Computed values

r2SCAN meta-GGA predicts that TaNi₉In₂ in P4/mmm has a density of states at the Fermi level with spin-orbit coupling of 0.55 per eV per atom. r2SCAN meta-GGA predicts that Sr2IrB10 in Pbam has a density of states at the Fermi level with spin-orbit coupling of 0.18 per eV per atom. r2SCAN meta-GGA gives RuPtIn₂ in P4/mmm a density of states at the Fermi level with spin-orbit coupling of 0.26 per eV per atom. r2SCAN+rVV10 gives Sn5PTe4 in Imm2 a density of states at the Fermi level with spin-orbit coupling of 0.37 per eV per atom.